Computed values

1. AgHgBeInTe₄ in I4̄: r²SCAN, harmonic r2SCAN upper-to-lower edge frequency ratio of the lowest phonon band gap (1 if no gap) 2.24, r2SCAN ZPE 24.9 meV/atom, harmonic vibrational entropy at 298 K from r2SCAN 351.2 J/(mol K)
2. HfTaPS in Imm2: r²SCAN, harmonic r2SCAN upper-to-lower edge frequency ratio of the lowest phonon band gap (1 if no gap) 1.60, r2SCAN ZPE 45.0 meV/atom, harmonic vibrational entropy at 298 K from r2SCAN 102.8 J/(mol K)
3. OsB in P6̄m2: r²SCAN, harmonic r2SCAN upper-to-lower edge frequency ratio of the lowest phonon band gap (1 if no gap) 1.94, r2SCAN ZPE 72.2 meV/atom, harmonic vibrational entropy at 298 K from r2SCAN 36.2 J/(mol K)